Task: estimate the MACE-MPA-0+D3(BJ) (machine-learned potential) result for trigonal In3AlAs4 (P3m1).
Answer: cell volume (8 atoms) 216.8 Å³ and volume per atom 27.10 Å³

Task: estimate the r²SCAN result for tetragonal La5Ag4Cu (P4/mmm).
Answer: volume of the unit cell (Z = 1) 270.3 Å³ and volume per atom 27.03 Å³

Task: estimate the r2SCAN+D4 result for ε-Ag2V4O11.
Answer: cell volume 400.9 Å³, number of formula units Z 2 and volume per atom 11.79 Å³

Task: estimate the HSE06 result for hexagonal MoZn5 (P-62m).
Answer: cell volume (Z = 1) 87.95 Å³

Q: What does r2SCAN+U give for YPtCrO5 (Pbam)?
A: The conventional cell volume (Z = 4) is 363.8 Å³.

Task: estimate the MACE-MPA-0 (machine-learned potential) result for In2PAs (P-4m2).
Answer: unit cell volume 112.3 Å³, number of atoms in the cell 4 and volume per atom 28.08 Å³

Task: estimate the PET-MAD-S 1.6 (machine-learned potential) result for monoclinic Sr2Mg2Ag3AuZn2 (C2).
Answer: cell volume (Z = 2) 454.2 Å³ and volume per atom 22.71 Å³

Task: estimate the HSE06 result for D019 WCo3 (P63/mmc) (remark: doubtful).
Answer: unit cell volume 92.30 Å³ and number of formula units Z 2